Simulation summary

- W₃NbSi₈ (Cmmm): DFT (PBEsol) DOS near EF (about ±0.4 eV) 0.215 states/eV per atom
- Nb5Cr (P4/mmm): DFT (r2SCAN) (remark: without LO-TO splitting) highest optical phonon frequency at Γ 247 1/cm
- Cs2AuBi (Cmcm), +3% biaxial strain in the (100) plane: MACE-MPA-0 (machine-learned potential) E_strained − E_unstrained 6.177 meV per atom, mean biaxial stress (tension positive) 0.676 GPa
- KLaPuCl6 (P-31c): r²SCAN+rVV10 electron effective mass m* 27.00 m_e
- inverse spinel zinc orthostannate (Imma), N_{O}, 8i site at (0.23, 0.25, 0.0): r²SCAN with HSE06 band edges unpaired-spin count for q = 0 1, unpaired-spin count for q = -1 0.00
- half-Heusler NbIrGe (F-43m): DFT (r2SCAN) largest electro-optic tensor element rij 1.98 pm/V, maximum electro-optic figure of merit n³r 163 pm/V, highest n³r normalized by the relative permittivity in the field direction 5.83 pm/V, refractive index 4.351
- Ga₂GePo (I4̄2d): r²SCAN+rVV10 fraction of incident sunlight absorbed by an opaque specimen 56 %, visible transmittance T_vis at a film thickness of 10 nm 30 %, width of the photon-energy range with hyperbolic dispersion 0.00 eV, mean interband ε″ (800–2500 nm) 4.1
- MgSnS3 (R-3): BEEF-vdW calculated band gap 1.53 eV
- 2D heterostructure InSe/SnS₂: HSE06 with r²SCAN's spin-orbit shift calculated band gap of SnS₂ 2.46 eV, calculated band gap of InSe 2.39 eV
- perovskite thulium orthochromite: r²SCAN+U G-modulus 110 GPa, elastic modulus (E) 282 GPa, Poisson ratio 0.28, calculated density 8.40 g/cm^3, bulk modulus 214 GPa, universal anisotropy index A^U 0.13
- Pb3Sn2HgTe6 (Pm), Bi substituting for Pb (site 2 of 3), 1 in 6: MACE-MPA-0 (machine-learned potential) substitution energy E_sub 0.19 eV
- In₃Ga₂AlP₆ (Pm), under an applied pressure of 1.5 GPa: DFT (PBEsol) electron effective mass m* 0.12 m_e